Calculated properties

| Crystal | Space group | Theory | Result |
|---|---|---|---|
| monoclinic VPd8In2 | #12 | r2SCAN | 5p-projected electron count per In site in the occupied bands 2.0; In 5p-band center vs. E_F (occupied states) -3.73 eV |
| SrCu2Sb2 | P4/nmm | r2SCAN | average partial charge on strontium by Bader partitioning 1.42 e; average partial charge on copper by Bader partitioning -0.13 e; average partial charge on antimony by Bader partitioning -0.58 e |
| C8H8Br2N2O3 | Cc | r2SCAN+rVV10 | C46 1.3 GPa |
| C15 ZrFe2 | Fd-3m | PBEsol | current-weighted MFP at 300 K 5.8 nm; conductivity spin polarization (σ_maj − σ_min)/(σ_maj + σ_min) 38 % |